Calculated properties

Task: estimate the PBEsol+DMFT result for gamma AlTi (shear strain of +1.2% between the [001] and [110] directions).
Answer: electronic heat capacity coefficient γ 5.764 mJ/(mol K²)

Task: estimate the r2SCAN meta-GGA result for Ru₁₂Hf₂P₇ (space group P6̄).
Answer: energy above hull 0.0 meV/atom, cohesive energy 6.09 eV/atom, states at Fermi level 0.13 per eV per atom, unenhanced Sommerfeld coefficient 6.3 mJ/(mol K²), density 10.27 g/cm³ and formation energy with spin-orbit coupling -0.754 eV/atom

Q: What does r2SCAN meta-GGA give for G-phase Al₁₆Co₇Hf₆?
A: The isochoric heat capacity (50 K) is 119 J/(mol K), the isochoric heat capacity (100 K) is 325 J/(mol K), the isochoric heat capacity (200 K) is 557 J/(mol K), the isochoric heat capacity (298 K) is 638 J/(mol K), the isochoric heat capacity (600 K) is 702 J/(mol K) and the isochoric heat capacity (1000 K) is 716 J/(mol K).

Q: What does r2SCAN meta-GGA give for LiAlC₂N₄ (space group Pbcn)?
A: The isochoric heat capacity (50 K) is 8.0 J/(mol K), the isochoric heat capacity (100 K) is 37.6 J/(mol K), the isochoric heat capacity (200 K) is 93.6 J/(mol K), the isochoric heat capacity (298 K) is 124.0 J/(mol K), the isochoric heat capacity (600 K) is 162.4 J/(mol K) and the isochoric heat capacity (1000 K) is 180.8 J/(mol K).

Task: estimate the PBEsol+DMFT result for WPtVMoSe₈ (space group P2).
Answer: electronic heat capacity coefficient γ 14.41 mJ/(mol K²)

Q: What does r2SCAN meta-GGA give for CuNi₆Zr₂ (space group C2/m)?
A: The energy above hull is 29 meV/atom, the cohesive energy is 5.16 eV/atom, the states at Fermi level is 0.69 per eV per atom, the unenhanced Sommerfeld coefficient is 14.67 mJ/(mol K²) and the density is 8.64 g/cm³.

Task: estimate the r2SCAN meta-GGA result for PtPdFeV (space group I4̄m2).
Answer: energy above hull 62 meV/atom, cohesive energy 5.13 eV/atom, states at Fermi level 0.63 per eV per atom, unenhanced Sommerfeld coefficient 5.96 mJ/(mol K²), density 12.05 g/cm³ and formation energy with spin-orbit coupling -0.341 eV/atom

Q: What does PBEsol+DMFT give for InRuZr₂ (space group P4/mmm) (at 16 gigapascals)?
A: The electronic heat capacity coefficient γ is 7.944 mJ/(mol K²).